Calculated properties

| Compound | Space group | Functional | Result |
|---|---|---|---|
| NaAsTe₂ | C2/c | r²SCAN+rVV10 | cell volume V (16 atoms) 487.4 Å³ |
| Y₂NiPt₃Ga₂ | P3m1 | r²SCAN | cell volume V (Z = 1) 145.0 Å³ |
| yttrium monotelluride (YTe) | P6̄m2 | PBEsol | cell volume V (Z = 1) 56.66 Å³ |
| Ba2Au2Sb | C2/m | r²SCAN+rVV10 | cell volume V (Z = 4) 645.6 Å³; volume per atom 32.28 Å³ |
| Ta₅Ru | Cmmm | HSE06 | cell volume V 205.3 Å³; number of atoms in the cell 12 |
| Cd₂HgZnS₄ | Pmm2 | PBEsol+D3(BJ)+U | cell volume V 180.8 Å³; number of formula units Z 1 |
| magnesium tetraboride (MgB₄) | Pnma | r²SCAN+rVV10 | cell volume V (20 atoms) 176.8 Å³ |
| OsGa₃ | P4₂/mnm | r²SCAN | cell volume V (Z = 4) 285.3 Å³; volume per atom 17.83 Å³ |
| HfTi₃C₄ | Cmmm | LAK | cell volume V 175.7 Å³; number of formula units Z 2 |
| CrTi₆C₄Nb | P6̄m2 | PBE | cell volume V 152.0 Å³; number of formula units Z 1 |
| Ta₂Hf₃CrN₆ | C2/m | BEEF-vdW | cell volume V (Z = 2) 268.1 Å³; volume per atom 11.17 Å³ |
| GaAl2BAs4 | R3m | PBEsol+D3(BJ) | cell volume V (hexagonal axes) 480.2 Å³; number of atoms in the cell 24 |
| SrAg₂GaSn | I4mm | r²SCAN | cell volume V (10 atoms) 236.5 Å³ |
| ZrTiSi₄ | Amm2 | r²SCAN | cell volume V 185.7 Å³; number of formula units Z 2 |
| LuSi₂NbO₈ | I4̄m2 | MACE-MPA-0 (machine-learned potential) | cell volume V (Z = 2) 268.1 Å³ |
| HfTiN₂ | P6̄m2 | PBEsol | cell volume V 41.45 Å³; number of atoms in the cell 4; volume per atom 10.36 Å³ |
| Mg₂LaPt₂ | I4/mmm | r²SCAN | cell volume V (Z = 2) 211.4 Å³; volume per atom 21.14 Å³ |
| InAlP₂ | I4̄2d | rVV10 | cell volume V 377.3 Å³; number of formula units Z 4 |
| Ca3AuIn3Ge2 | P-62m | PET-OMat-S (machine-learned potential) | cell volume V 218.6 Å³; number of formula units Z 1; volume per atom 24.29 Å³ |
| Fe₃PtNi₂ | Cmmm | SevenNet-l3i5 (machine-learned potential) | cell volume V (Z = 2) 146.7 Å³ |
| In₄N₃P | P3m1 | LDA | cell volume V (Z = 1) 138.8 Å³ |
| C₁₄H₁₂CuN₄O₄ | C2/c | r²SCAN+rVV10 | cell volume V 1362 Å³; number of atoms in the cell 140; volume per atom 9.730 Å³ |
| iridium trisilicide (IrSi₃) | P6₃mc | BLYP | cell volume V (Z = 2) 137.2 Å³ |
| fcc gold | - | r²SCAN | cell volume V (4 atoms) 70.37 Å³ |
| LiGaO2 | I41/amd | MACE-MPA-0 (machine-learned potential) | cell volume V 143.7 Å³; number of formula units Z 4 |
| TiTaNb₂ | P4mm | PBE | cell volume V (Z = 1) 71.42 Å³ |
| Nb₅Ag | Cmmm | HSE06 | cell volume V 213.1 Å³; number of formula units Z 2 |
| MgZn₅Se₆ | P6̄2m | SG4 | cell volume V (Z = 1) 268.0 Å³ |
| GaAlNP | P3m1 | rSCAN | cell volume V (Z = 2) 121.2 Å³; volume per atom 15.15 Å³ |
| Y₃ThP₄ | C2/m | r²SCAN | cell volume V 376.6 Å³; number of formula units Z 2 |
| K₂Co₂Ta₄O₁₃ | C2/m | PBE+U | cell volume V (Z = 2) 601.9 Å³ |
| SrCu₂O₃ | Cmmm | HSE06 | cell volume V (12 atoms) 159.7 Å³ |